Simulation summary

monoclinic Ga3TeSe2 (space group Cm, monoclinic); PET-MAD-S 1.6+D3(BJ) (machine-learned potential); cell volume: 634.5 Å³; number of formula units Z: 4; volume per atom: 26.44 Å³
tetragonal CuIn3Sb2Te2 (space group P-4m2, tetragonal); HSE06+D3; volume of the conventional unit cell (8 atoms): 249.4 Å³
monoclinic Ag4Au5Cu (space group P2/m, monoclinic); PET-OMat-S (machine-learned potential); unit cell volume: 172.9 Å³; number of atoms in the cell: 10
orthorhombic InBF4 (space group Pnma, orthorhombic); r2SCAN; cell volume V (Z = 4): 369.8 Å³
tetragonal ordered Al1.5Ga0.5PN (space group I4/mmm, tetragonal); r2SCAN; unit cell volume (16 atoms): 202.7 Å³
cubic In (space group I-43d, cubic); LDA; unit cell volume: 299.6 Å³; number of atoms in the cell: 12; volume per atom: 24.97 Å³
tetragonal KLaPd2O4 (space group P4/mmm, tetragonal); r2SCAN; cell volume (Z = 1): 117.6 Å³
orthorhombic AgCo3O6 (space group Cmcm, orthorhombic); r2SCAN; cell volume V: 491.6 Å³; number of atoms in the cell: 40
LaMoN3 (space group Ama2); PET-OMat-S (machine-learned potential); cell volume (Z = 4): 329.5 Å³; volume per atom: 16.48 Å³
trigonal BeCdHgSe3 (space group P3m1, trigonal); PET-MAD-S 1.6 (machine-learned potential); unit cell volume (6 atoms): 150.1 Å³
orthorhombic MgGaAl4 (space group Cmcm, orthorhombic); optB86b-vdW; cell volume V (24 atoms): 420.7 Å³; volume per atom: 17.53 Å³
tetragonal LuTaO4 (space group I41/a, tetragonal); r2SCAN; cell volume V (Z = 4): 286.5 Å³; volume per atom: 11.94 Å³
monoclinic NaRbBi2S4 (space group C2, monoclinic); r2SCAN; volume of the unit cell: 471.1 Å³; number of formula units Z: 2; volume per atom: 29.45 Å³
chalcopyrite ZnSnAs2 (space group I-42d, tetragonal); r2SCAN+rVV10; unit cell volume (16 atoms): 399.4 Å³
Pt5P2 (space group C2/c); r2SCAN; volume of the conventional unit cell (28 atoms): 432.8 Å³
monoclinic Mg2NiH4; r2SCAN; volume of the conventional unit cell (Z = 8): 531.4 Å³